Simulation summary

| formula | space group | case | measured | method | remark | result |
|---|---|---|---|---|---|---|
| Bi3FY5 | P6_3/mcm | - | - | r²SCAN | - | ρ_calc 7.89 g cm⁻³; cohesive energy 4.45 eV atom⁻¹; DOS(EF) 0.476 per eV per atom |
| FeSbV | F-43m | - | - | GGA-PBE | - | bulk modulus K 161 GPa |
| FeN4Th2 | I4/mmm | - | - | r²SCAN | - | formation energy per atom -1.14 eV atom⁻¹ |
| antifluorite Li2Te | - | 4.5 GPa | - | HSE06@PBE | - | calculated smallest valence-to-conduction band gap at the same k-point 4.610 eV |
| CsAgO | Cmcm | - | - | DD-r2SCANH with spin-orbit coupling | - | offset of the lowest direct gap above the band gap computed with DD-r²SCANH 0.09 eV |
| Ga2Li3 | R-3m | - | - | GGA-PBEsol | - | ab-plane electron-phonon resistivity at 300 K 10.51 μΩ·cm; phonon-induced electrical resistivity in the c direction at 300 K 14.65 μΩ·cm; λ 0.343; average distance an electron travels between collisions at 300 K 13.37 nm |
| F5LiNRe | P-1 | - | - | r²SCAN | - | energy of the lowest non-ferromagnetic order relative to the ferromagnetic state -43 meV per magnetic atom |
| cubic CuFe2O4 | Fd-3m | - | saturation moment per atom 0.186 μB (spinel, 0 K) | r2SCAN+rVV10 | the magnetic order is undecided | net magnetization 0.14 Bohr magnetons per atom |